Computed values

## InPaGe2O8 (space group I-4m2)
r²SCAN results
VB1–VB2 splitting: 0.02 eV

## CaHAt (space group P4/nmm)
r²SCAN+rVV10 results
VB1–VB2 splitting: 0.12 eV

## K2YSbSe4 (space group P2/m)
r²SCAN+rVV10 results
VB1–VB2 splitting: 0.70 eV

## SrAsH (space group R3m)
r²SCAN results
VB1–VB2 splitting: 0.00 eV

## strontium copper selenide SrCu2Se2 (space group Pnma)
r²SCAN results
VB1–VB2 splitting: 0.10 eV

## C14H11FN2O3 (space group Cc)
r²SCAN+rVV10 results
VB1–VB2 splitting: 0.00 eV

## RbAc2NpO6(O2) (space group P2/m)
r²SCAN results
VB1–VB2 splitting: 0.55 eV

## Na2PdP2O7 (space group C2/c)
r²SCAN results
VB1–VB2 splitting: 0.07 eV

## SrMoON2 (space group P1)
r²SCAN results
VB1–VB2 splitting: 0.16 eV

## β-zirconium chloronitride
r²SCAN+rVV10 results
VB1–VB2 splitting: 1.46 eV

## Rb2IClF6 (space group P1)
r²SCAN results
VB1–VB2 splitting: 0.02 eV

## platinum aluminum bromide PtAl2Br8 (space group C2/m)
r²SCAN+rVV10 results
VB1–VB2 splitting: 0.00 eV

## Rb2Mo2O7 (rubidium dimolybdate) (space group P-1)
r²SCAN results
VB1–VB2 splitting: 0.00 eV

## C2H12F6N2Si (bis(methylammonium) hexafluorosilicate) (space group C2/c)
r²SCAN+rVV10 results
VB1–VB2 splitting: 0.00 eV

## Tl3La2BiSe6 (space group C2/m)
r²SCAN+rVV10 results
VB1–VB2 splitting: 0.87 eV

## C10H6O4 (space group Fdd2)
r²SCAN+rVV10 results
VB1–VB2 splitting: 0.00 eV

## sodium strontium aluminum fluoride NaSrAlF6 (space group Pna2_1)
r²SCAN results
VB1–VB2 splitting: 0.00 eV

## calcium gallium niobium oxide Ca4GaNbO8 (space group P2_1/c)
r²SCAN results
VB1–VB2 splitting: 0.00 eV

## lanthanum magnesium vanadium nitride LaMg2VN4 (space group Pmn2_1)
r²SCAN results
VB1–VB2 splitting: 0.00 eV

## InSbO4 (space group P21/c)
r²SCAN results
VB1–VB2 splitting: 0.27 eV

## ZrTiO4 (zirconium titanate) (space group P2/c)
r²SCAN results
VB1–VB2 splitting: 0.00 eV

## Ag2AsHSe4 (space group P1)
r²SCAN results
VB1–VB2 splitting: 0.41 eV

## ZnGa2Te2Se2 (space group P1)
r²SCAN+rVV10 results
VB1–VB2 splitting: 0.10 eV

## C8H4F3NO3 (space group Pnma)
r²SCAN+rVV10 results
VB1–VB2 splitting: 0.00 eV